According to DFT (PBE), Hf2Nb3 (space group I4/mmm) (wavelength: 633, thickness: 10) has a least plasma energy over polarisations of 4.79 eV, a reflectance at 633 nm of 56 %, a plasmonic quality −ε1/ε2 at 633 nm of 0.53, a lightness L* of 74, a redness a* of 6 and a yellowness b* of -1.
At the WC level, a sheet of VPO3 (remark: doubtful) shows a computed smallest direct gap of 0.177 eV.
According to r2SCAN+U, Li15Mn7SbO24 (space group C2) (remark: the magnetic order is undecided) has a net magnetic moment of 0.45 μB/atom.
At the PBE+U level, Li2Mn3O7 (space group C2/m) shows a net magnetic moment of 0.00 μB/atom.
According to r2SCAN+rVV10, AgTcF7 (space group P1) has a largest atomic moment of 0.62 μB, a magnetisation of 0.11 T and a lead of parallel spins over the best other order of 6 meV per magnetic atom.
At the r2SCAN+U level, Ca4Co4O9 (space group P2/m) shows a largest atomic moment of 2.74 μB, a magnetisation of 0.00 T and a lead of parallel spins over the best other order of -109.8 meV per magnetic atom.
According to DFT-LDA, SnSi3O8 (space group C2) has a lattice constant a of 7.006 Å, a lattice constant b of 6.949 Å, a lattice constant c of 7.077 Å, a density of 3.190 g/cm³, a mean distance to the nearest neighbour of 1.645 Å and a β of the conventional cell of 90.18 °.
At the DFT (PBE) level, Zr2TiAl (space group Fm-3m) shows a volume of 19.9 Å³/atom.
According to HSE06 hybrid DFT, LiHgB3O6 (space group P-1) has a computed least direct gap of 4.81 eV, a computed band gap with spin-orbit coupling of 4.64 eV, a density of 3.71 g/cm³ and an energy above competing phases of 47 meV/atom.
According to r2SCAN+rVV10, TaSiCl8 (space group C2/m) has a computed band gap of 1.56 eV.
According to r2SCAN+rVV10, K2Be2TeS4 (space group Cccm) has a formation energy of -1.01 eV/atom.
At the r2SCAN meta-GGA level, sudburyite (PdSb) (space group P63/mmc) shows a width of the hyperbolic range of photon energy of 0.00 eV, a chroma C* of 11, a lightness L* of 87, a redness a* of -3, a yellowness b* of 11 and a least plasma energy over polarisations of 6.78 eV.